Simulation summary

Crystal & Space group & Functional & Remark & Hole mass (harmonic mean over directions) [m_e] \\
\hline
CO$_2$ & No. 136 & TASK & doubtful & 3.494 \\
Al$_6$As$_5$N & No. 157 & rMS-RPBEl & - & 0.339 \\